Within DFT (LDA), Ta$_{2}$S$_{5}$ (I4/mmm) is found to have a unit-cell volume (Z = 2) of 457.8 Å³.